First-principles data

Q: What does r2SCAN+U shifted to the HSE06 gap give for K4Cr2O7 (space group C2, monoclinic)?
A: The refractive index n at 17° from [010] (λ = 589 nm) is 1.88, the real part of the refractive index at 589 nm with the electric field 40° off the a axis is 1.88 and the refractive index at 49° from [001] at a wavelength of 589 nm is 2.86.